{"compound": "Mn₃Pd₅", "space_group": "Cmmm, No. 65", "method": "DFT-r2SCAN", "cell volume V (16 atoms) [Å³]": 237.3}
{"compound": "Ga₄AsPSb₂", "space_group": "P-4m2, No. 115", "method": "MACE-MPA-0+D3(BJ) (machine-learned potential)", "volume of the unit cell [Å³]": 397.6, "number of atoms in the cell": 16}
{"compound": "Lu3Cu4Si4", "space_group": "Immm", "method": "DFT-r2SCAN", "unit cell volume [Å³]": 348.0, "number of formula units Z": 2}
{"compound": "CdPbTe2", "space_group": "P3m1", "method": "PBEsol+D3(BJ)", "unit cell volume [Å³]": 154.1, "number of atoms in the cell": 4, "volume per atom [Å³]": 38.52}
{"compound": "Al₅N₂P₂Sb", "space_group": "R3m, No. 160", "method": "DFT-r2SCAN", "conventional cell volume (hexagonal axes) [Å³]": 518.3, "number of atoms in the cell": 30}
{"compound": "In₂O₃", "space_group": "Cmc2₁, No. 36", "method": "DFT-PBEsol", "unit-cell volume (Z = 4) [Å³]": 387.2}
{"compound": "Mg2Pb3GeSn2Se8", "space_group": "C2/m", "method": "DFT-PBEsol", "unit-cell volume [Å³]": 805.2, "number of atoms in the cell": 32}
{"compound": "ScPd₅Sb", "space_group": "P4/mmm, No. 123", "method": "DFT-HSE06", "conventional cell volume (7 atoms) [Å³]": 119.6, "volume per atom [Å³]": 17.08}